First-principles data

[r2SCAN] Fe4PdTi (F-43m, #216): reflectance (450 nm) = 52 %, reflectance (550 nm) = 61 %, reflectance (633 nm) = 62 %, reflectance (650 nm) = 63 %
[r2SCAN] IrLa5Ru2 (I4/mcm, #140): reflectance (450 nm) = 57 %, reflectance (550 nm) = 61 %, reflectance (633 nm) = 61 %, reflectance (650 nm) = 62 %
[r2SCAN] Ta5Tc3 (P4/mmm, #123): reflectance (450 nm) = 58 %, reflectance (550 nm) = 58 %, reflectance (633 nm) = 58 %, reflectance (650 nm) = 58 %
[r2SCAN] La12MgNi6 (Im-3, #204): reflectance (450 nm) = 52 %, reflectance (550 nm) = 59 %, reflectance (633 nm) = 60 %, reflectance (650 nm) = 61 %